We ran the RPA on the volume (on r2SCAN's orbitals) on Cs2ZrSe3 (cesium zirconium selenide) (Cmcm, No. 63) and found that its volume by the RPA is 36.81 Å³ per atom.
We ran r2SCAN+rVV10 with HSE06 band edges on the F_Se defect in SiSeS (C2/m, No. 12) (growth conditions giving the lowest defect formation energy) and found that its formation energy with Fermi level in mid gap is 2.01 eV.
When Si–Te–S glass (20 at.% Si, 27 at.% Te and 53 at.% S) is calculated with r2SCAN+rVV10 (remark: a learned potential made the glass), the density is 3.16 g/cm³.
When Al3Ga2Ge10P5 (Pmm2, No. 25) is calculated with r²SCAN, the net magnetic moment is 0.0 μB/atom.
We ran r2SCAN+rVV10 on SnBa2Se3F2 (Pnma, No. 62) and found that its elastic constant (C44) is 24.7 GPa, its elastic constant (C55) is 18.8 GPa and its elastic constant (C66) is 28.8 GPa.
We ran r²SCAN on the B_C defect in Sc2ZrAlC (scandium zirconium aluminum carbide) (P4/mmm, No. 123) (on 1 of 6 sublattice sites) and found that its density of states within about 0.4 eV of the Fermi level is 0.370 states/eV per atom.
When Ba7Sr5Mo4N16 (barium strontium molybdenum nitride) (P2_1, No. 4) is calculated with r²SCAN, the formation energy is -1.1 eV/atom.
When MgGaIO6 (P-31c) is calculated with r²SCAN, the field gradient Vzz (Mg) is -0.059 ×10²¹ V/m², the field gradient's asymmetry (Mg) is 0.00, the quadrupole coupling size (Mg) is 0.284 MHz, the highest NQR line (Mg) is 0.085 MHz, the field gradient Vzz (Ga) is 2.63 ×10²¹ V/m² and the field gradient's asymmetry (Ga) is 0.00.